DFT results

Calculations on Ti2Sn2Nb2N3 (space group P-3m1) with DFT (r2SCAN) yield a net moment of 0.00 μB/formula unit. With DFT (LDA), we obtain for MgNi3 (space group P63/mmc) (remark: another spin order may be lower) a magnetic moment of 1.05 μB per formula unit. Calculations on K3NbSe4 (space group P-421c) with DFT-PBE yield a magnetic moment per formula unit of 0.00 μB. With DFT (r2SCAN), we obtain for Ag3F5 (space group C2/m) (remark: the magnetic order is undecided) a magnetic moment per formula unit of 1.00 μB. With r²SCAN+rVV10, we obtain for Ir2Ni2S5 (space group I-4) (remark: the magnetic order is undecided) a total spin moment of 0.35 μB/formula unit. With DFT (r2SCAN), we obtain for Co3Ge (space group Pm-3m) a magnetic moment of 4.78 μB/formula unit. Calculations on Mn3Mo2F12 (space group R-3) with DFT (r2SCAN) yield a net magnetic moment of 9.00 μB/formula unit. Calculations on O3-type NaO2Ru with PW91 yield a total spin moment per formula unit of 1.0 μB. Calculations on Ge2Na5Se5 (space group P-1) with r²SCAN+rVV10 yield a magnetic moment per formula unit of 0.00 μB. Calculations on AuMgRuSc (space group F-43m) with DFT-PBEsol yield a total spin moment of 0.00 μB per formula unit. With r²SCAN+rVV10, we obtain for F7GaGe (space group P42/mmc) a net moment of 0.00 μB/formula unit. With WC, we obtain for AlCrF6 (space group R-3) a magnetic moment of 3.00 μB per formula unit. Calculations on B3C3Sc (space group P6322) with r²SCAN+rVV10 yield a magnetic moment per formula unit of 0.00 μB. With r²SCAN+U+rVV10, we obtain for Br8CrLi3Tl3 (space group C2/m) a total spin moment per formula unit of 4.00 μB. Calculations on Y3AlO6 (space group R-3) with r²SCAN+rVV10 yield a magnetic moment of 0.00 μB/formula unit. Calculations on Mg3Pt3Zn2 (space group P63/mcm) with DFT (r2SCAN) yield a magnetic moment of 0.00 μB per formula unit.